Compound  Symmetry  Theory  Nearest neighbours (Pd–Bi) [Å]  Nearest neighbours (La–Pd) [Å]
LaPd2Bi2  P21/m  r²SCAN+rVV10  2.65  3.11